Compound & Space group & Theory & Result \\
\hline
RhHfAs & No. 186 & r²SCAN & cell volume V 325.4 Å³; number of formula units Z 6; volume per atom 18.08 Å³ \\
Rh$_{3}$SrO$_{6}$ & No. 162 & r²SCAN & cell volume V (Z = 1) 141.0 Å³ \\